{"formula": "Sr3Ga3SbSi2O14", "sg": "P321", "case": "Mg on Ga's site, in the growth that favours it most", "xc": "r2SCAN with HSE06 band edges", "remark": "further charges may be stable", "formation energy at the VBM for charge state 0 [eV]": 1.49, "formation energy at the VBM for charge state -1 [eV]": 3.21}
{"formula": "rhombohedral ThNF", "sg": "#166", "case": "interstitial F, in the growth that favours it most", "xc": "r2SCAN with HSE06 band edges", "formation energy at the VBM for charge state 0 [eV]": 2.67, "formation energy at the VBM for charge state -1 [eV]": 2.71}